Crystal; Symmetry; Case; Theory; Remark; Result
orthorhombic SrHfO3(001)/orthorhombic Na2S5(110) stack; -; -; r2SCAN+rVV10; -; "work of separation 0.57 J/m²; shortest distance across 2.35 Å; interface dipole 0.65 eV"
Pd3In; Pmmn; -; r2SCAN meta-GGA; -; "permittivity at 633 nm (ε1) -8.2; permittivity at 633 nm (ε2) 17"
Ga4NP2As; Pmm2; -; rSCAN; doubtful: it includes the strain energy of another functional's geometry; energy of formation -0.40 eV/atom
RbIrS2; R-3m; -; vdW-DF-cx; -; lowest optical phonon at the zone centre (negative if imaginary) 86.29 cm⁻¹
HgInTeI; P3m1; +1.6% biaxial strain in the (0001) plane; rVV10; -; volume 38.3 Å³/atom
Y4Rh3Si; Pmm2; -; r2SCAN meta-GGA; -; "elastic constant (C44) 46.6 GPa; elastic constant (C55) 34.7 GPa; elastic constant (C66) 44.1 GPa"
V3Cr2GaSn2; I4/m; double counting: fixed, bands: pbesol, kelvin: 600; PBEsol+DMFT at 600 K with a fixed double counting; -; magnetic ions' share of the states at the poorer edge of the gap by DMFT, taken as 0 if there is no gap or a wide band sets it 0.00 %
CeNi4Si; Cmmm; (110) surface, CeNi-terminated, with Ni beneath; r2SCAN meta-GGA; -; work function 3.31 eV
Hf2CP; P6_3/mmc; -; r2SCAN meta-GGA; -; "states at the Fermi level per eV per atom of its element (Hf 5d) 0.58; states at the Fermi level per eV per atom of its element (C 2p) 0.093; states at the Fermi level per eV per atom of its element (P 3p) 0.16"
a-SiO2-K2O-TiO2 (molar ratio 86.6:7:6.4); -; -; r2SCAN+rVV10; "a learned potential made the glass; the cells have voids"; "harmonic heat capacity (100 K) 0.285 J/(g K); harmonic heat capacity (150 K) 0.427 J/(g K); harmonic heat capacity (200 K) 0.545 J/(g K); harmonic heat capacity (250 K) 0.643 J/(g K); harmonic heat capacity (300 K) 0.725 J/(g K); harmonic heat capacity (400 K) 0.851 J/(g K)"
BiRuO4; Cmcm; -; r2SCAN shifted to the HSE06 gap; -; "calculated onset above band gap 0.22 eV; onset of direct absorption at 10 per μm 2.34 eV; direct absorption at 589 nm 0.00 per μm; efficiency of an ideal solar cell 0.5 μm thick by direct absorption 16.5 %"
Cs3K2UO6; C2/m; -; HSE06 hybrid DFT; -; calculated least direct gap 0.88 eV